Nb2Se/3C-SiC(001) Schottky junction | DFT (r2SCAN) | interfacial energy σ 2.30 J m-2
LaScO3/Sr0.5Pb0.5ZrO3, coherently strained to (001)-oriented LaScO3 | a dielectric-dependent hybrid+SOC (remark: this method failed a lab check: barrier for electrons) | conduction-band offset (Sr0.5Pb0.5ZrO3 minus LaScO3) -1.152 eV
Mg4CdS5 in P3m1, No. 156, (10-10) face, Mg3Cd2S5-terminated, with Mg5S5 beneath, from the bulk band edges | DFT (r2SCAN) | surface ionization potential (IP) 6.3 eV
Al0.25Ga0.75As0.375Sb0.625/In0.375Ga0.625As, coherently strained to (001)-oriented InP | HSE06+SOC | valence-band offset (Al0.25Ga0.75As0.375Sb0.625 minus In0.375Ga0.625As) 0.350 eV | computed band gap of In0.375Ga0.625As 0.602 eV
Ba4SrBi3O12 in C2/m, No. 12 | DFT (r2SCAN) | DOS(E_F) (with SOC) 0.06 per eV per atom
Ba6Sn2N in P21/c | DFT (r2SCAN) | Ba 5p orbital occupancy per atom 6.0 | centre of gravity of the occupied Ba 5p states with respect to the top of the valence band -14.12 eV | Sn 5s orbital occupancy per atom 1.7 | centre of gravity of the occupied Sn 5s states with respect to the top of the valence band -6.27 eV | Sn 5p orbital occupancy per atom 4.3 | centre of gravity of the occupied Sn 5p states with respect to the top of the valence band -0.90 eV
SrAgPoF in P4/nmm, No. 129 | DFT (r2SCAN) | zz component of the Sr electric-field-gradient tensor in its principal axis system 3.74 ×10²¹ V/m² | asymmetry parameter η of the Sr EFG tensor 0.00 | Sr quadrupolar coupling constant C_Q (absolute value) 27.6 MHz | highest-frequency Sr NQR line 4.60 MHz | zz component of the Ag electric-field-gradient tensor in its principal axis system -1.87 ×10²¹ V/m² | asymmetry parameter η of the Ag EFG tensor 0.00
Cd3Ge5Cl16 in Cm, No. 8 | r²SCAN+rVV10 | E_form -1.1 eV atom⁻¹
CsAcHgSe3 in Cmcm | r²SCAN+rVV10 | hull distance 0.0 meV/atom | atomisation energy per atom 3.76 eV atom⁻¹ | ρ 6.37 g/cm^3 | formation enthalpy with spin-orbit coupling -1.520 eV atom⁻¹
La2CdSi2 in P4/mbm, No. 127 | DFT (r2SCAN) | imaginary part of the interband dielectric function at 0.5 eV 18 | imaginary part of the interband dielectric function at 0.75 eV 18 | imaginary part of the interband dielectric function at 1 eV 19 | imaginary part of the interband dielectric function at 1.25 eV 20 | imaginary part of the interband dielectric function at 1.5 eV 23 | imaginary part of the interband dielectric function at 2 eV 21
FeOF in P41212, No. 92 | r²SCAN+U | zz component of the Fe electric-field-gradient tensor in its principal axis system 9.38 ×10²¹ V/m² | asymmetry parameter η of the Fe EFG tensor 0.70 | zz component of the O electric-field-gradient tensor in its principal axis system -5.83 ×10²¹ V/m² | asymmetry parameter η of the O EFG tensor 0.41 | O quadrupolar coupling constant C_Q (absolute value) 3.61 MHz | highest-frequency O NQR line 1.05 MHz
SrGaAlS4 in P4/nbm, No. 125 | DFT (r2SCAN) | dimensionless Fröhlich coupling strength for electrons 1.39 | stabilisation energy of the electron polaron 48 meV | conduction-band polaron mass 0.52 m_0 | effective LO phonon energy ħω_LO 34 meV
ZnGaAlSeS2Te in P1, No. 1 | DFT (PBEsol) | atomic volume 24 Å³/atom
KSrBi in Pnma, No. 62 | r²SCAN+rVV10 | bandgap pressure coefficient α_P 80.8 meV/GPa | computed derivative of the band gap with respect to ln V -1.48 eV | computed volume deformation potential of the minimum direct band gap -1.31 eV | modulus of hydrostatic compression 18.3 GPa
LaY2ScS6 in R3 | r²SCAN+rVV10 | computed band gap E_g 2.6 eV
Hf3Mo2Ag in P4/mmm, No. 123 | DFT (r2SCAN) | distance between the nearest hafnium and molybdenum atoms 2.80 angstrom | distance between the nearest hafnium and silver atoms 3.00 angstrom